According to DFT (r2SCAN), K2Pd3As [R-3m, rhombohedral] has an imaginary part of the dielectric constant due to interband transitions at 0.5 eV of 9.2, an imaginary part of the dielectric constant due to interband transitions at 0.75 eV of 26, an imaginary part of the dielectric constant due to interband transitions at 1 eV of 16, an imaginary part of the dielectric constant due to interband transitions at 1.25 eV of 10, an imaginary part of the dielectric constant due to interband transitions at 1.5 eV of 13 and an imaginary part of the dielectric constant due to interband transitions at 2 eV of 10.